Simulation summary

monoclinic ZrO2 [P21/c], La on Zr's site next to a vacancy of O by hybrid DFT (HSE06) -> net spin moment (charge +2) 1 μB, net spin moment (charge +1) 0 μB, net spin moment (charge 0) 1 μB, net spin moment (charge -1) 0 μB, net spin moment (charge -2) 1 μB
alpha-Al2O3 [R-3c], La_Al–Ti_Al by hybrid DFT (HSE06) (remark: another spin is within 0.1 eV) -> net spin moment (charge +3) 0 μB
Ge, N_Ge–Sb_Ge by hybrid DFT (HSE06) -> net spin moment (charge 0) 0 μB
Hf1 O4 Zr1 [Pc], Ga_Hf–Mg_Hf, ordered arrangement of the alloy atoms by hybrid DFT (HSE06) (remark: the host may rearrange around Ga_Hf–Mg_Hf(+1); another spin is within 0.1 eV) -> net spin moment (charge +1) 0 μB
bixbyite In2O3, Zr_In–Zr_In by hybrid DFT (HSE06) -> net spin moment (charge +2) 0 μB
monoclinic HfO2 [P2_1/c], Ti_Hf–v_Hf by hybrid DFT (HSE06) (remark: the host may rearrange around Ti_Hf–v_Hf(0); Ti_Hf–v_Hf can rearrange into a lower defect) -> net spin moment (charge 0) 0 μB
hexagonal La2O3, Ge_La–H_i by hybrid DFT (HSE06) (remark: the host may rearrange around Ge_La–H_i(-2)) -> net spin moment (charge -2) 0 μB
C [Fd-3m], Si on C's site next to Sn on C's site by hybrid DFT (HSE06) -> net spin moment (charge +2) 0 μB, net spin moment (charge +1) 1 μB, net spin moment (charge 0) 0 μB
diamond cubic Si [Fd-3m], Au on Si's site next to Sn on Si's site by hybrid DFT (HSE06) -> net spin moment (charge 0) 1 μB, net spin moment (charge -1) 0 μB
4H-SiC [P6_3mc], C_Si–v_Si by hybrid DFT (HSE06) (remark: C_Si–v_Si(+1) can rearrange into a lower defect; C_Si–v_Si can rearrange into a lower defect) -> net spin moment (charge +1) 1 μB
rutile GeO2, Ga_Ge center by hybrid DFT (HSE06) -> net spin moment (charge 0) 1 μB, net spin moment (charge -1) 0 μB
cubic BAs [F-43m], Si on As's site next to interstitial H by hybrid DFT (HSE06) -> net spin moment (charge 0) 0 μB, net spin moment (charge -2) 0 μB
cubic Y2O3, F_O–O_i by hybrid DFT (HSE06) (remark: the host may rearrange around F_O–O_i(+1)) -> net spin moment (charge +1) 0 μB
Al1 N1, C_N–v_Al by hybrid DFT (HSE06) (remark: C_N–v_Al(+3) can rearrange into a lower defect; C_N–v_Al(+3) may not be converged; C_N–v_Al can rearrange into a lower defect) -> net spin moment (charge +3) 1 μB
Ga1 In1 O4 Zn1 [P2/m], Al_Zn–N_O, ordered arrangement of the alloy atoms by hybrid DFT (HSE06) -> net spin moment (charge +1) 1 μB, net spin moment (charge 0) 0 μB
β-Si3N4 [P63/m], Hf on Si's site next to Mg on Si's site by hybrid DFT (HSE06) (remark: the host may rearrange around Hf_Si–Mg_Si(+1)) -> net spin moment (charge +1) 1 μB
cubic Sc2O3 [Ia-3], Al on Sc's site next to a vacancy of Sc by hybrid DFT (HSE06) (remark: the host may rearrange around Al_Sc–v_Sc(+1); another spin is within 0.1 eV) -> net spin moment (charge +1) 0 μB